{"compound": "Au₂Ag", "space_group": "Immm", "system": "Cu in dilute solid solution", "method": "DFT-r2SCAN", "remark": "it replaces Ag", "heat of solution at saturation [eV]": 0.22, "change of volume [Å³ per solute atom]": -4.9}
{"compound": "FeIrCuGa", "space_group": "F-43m", "method": "DFT-r2SCAN", "wavelength (dip in reflectance) [nm]": 490, "reflectance (dip in reflectance) [%]": 34}
{"compound": "TiVN", "space_group": "P4/nmm", "method": "DFT-PBEsol", "bulk modulus [GPa]": 245}
{"compound": "Hf₂Ge (111) surface", "space_group": "I4/mcm", "method": "DFT-PBEsol", "surface energy [J/m²]": 2.2}
{"compound": "OsIn₃Na₃O₈", "space_group": "R3̄m", "method": "DFT-HSE06", "calculated band gap [eV]": 1.1}
{"compound": "ZrAs2", "space_group": "Pnma", "method": "HSE06 with spin–orbit coupling", "undoped Seebeck coefficient (c, 300 K) [μV/K]": -11, "undoped Seebeck coefficient (c, 600 K) [μV/K]": -14, "undoped Seebeck coefficient (c, 900 K) [μV/K]": -12}
{"compound": "Sr2ZnBi2", "space_group": "Pbcm", "method": "DFT-HSE06", "calculated band gap [eV]": 0.6}
{"compound": "α-quartz silicon(IV) oxide", "system": "defect pair of a sulfur atom occupying an oxygen lattice site and an arsenic atom occupying a silicon lattice site (S_O–As_Si)", "method": "PBE0", "transition level above valence band (+1/0) [eV]": 4.68, "transition level above valence band (0/-1) [eV]": 4.69}